With PBEsol+DMFT, we obtain for Co$_{3}$Pt$_{3}$NiSn (Amm2) a Sommerfeld parameter γ of 197.28 mJ/(mol K²).

With PBEsol+DMFT, we obtain for V$_{2}$Sn$_{3}$Te$_{10}$ (C2/m) a Sommerfeld parameter γ of 74.30 mJ/(mol K²).

Calculations on Co3AuN (#221) with PBEsol+DMFT yield a Sommerfeld parameter γ of 86.05 mJ/(mol K²).

Calculations on NiGe (nickel germanide) (P2$_{1}$3) with PBEsol+DMFT yield a Sommerfeld parameter γ of 1.168 mJ/(mol K²).

Calculations on NbCoMnSi2 (I-4m2) (constrained to the MnCoZrSi2 lattice) with PBEsol+DMFT yield a Sommerfeld parameter γ of 60.75 mJ/(mol K²).

Calculations on TiTaCr$_{2}$C$_{4}$ (R-3m) with PBEsol+DMFT yield a Sommerfeld parameter γ of 20.928 mJ/(mol K²).

With PBEsol+DMFT, we obtain for SnTaVS6 (P312) a Sommerfeld parameter γ of 22.437 mJ/(mol K²).

Calculations on a (001)-oriented surface of CrRu$_{2}$ (C2/m) (12.0-Å-thick slab) with PBEsol+DMFT yield a Sommerfeld parameter γ of 18.663 mJ/(mol K²).

With PBEsol+DMFT, we obtain for Co$_{4}$Ag$_{3}$Al (Cm) a Sommerfeld parameter γ of 80.40 mJ/(mol K²).

With PBEsol+DMFT, we obtain for NbFe$_{2}$In (Fm-3m) a Sommerfeld parameter γ of 3.272 mJ/(mol K²).

With PBEsol+DMFT, we obtain for Cr$_{2}$CP$_{2}$ (C2/m) (fixed V$_{2}$CP$_{2}$ cell) a Sommerfeld parameter γ of 14.915 mJ/(mol K²).

Calculations on the (110) surface of ZrTiAg (P4/nmm) (9.8 Å film) with PBEsol+DMFT yield a Sommerfeld parameter γ of 11.670 mJ/(mol K²).